First-principles data

HSE06 gives GaIn2N3 (Imm2) a unit cell volume (12 atoms) of 168.2 Å³.

SCAN+rVV10 gives trigonal HfP2O6ClF (P3m1) a unit cell volume of 168.9 Å³, a number of atoms in the cell of 11 and a volume per atom of 15.36 Å³.

r²SCAN gives Rh3TlPbTe2 (R-3m) a unit cell volume (hexagonal axes) of 456.1 Å³, a number of atoms in the cell of 21 and a volume per atom of 21.72 Å³.

r2SCAN+rVV10 predicts that rhombohedral S24AsI3 (R3m) has a unit cell volume (hexagonal axes, Z = 3) of 2280 Å³.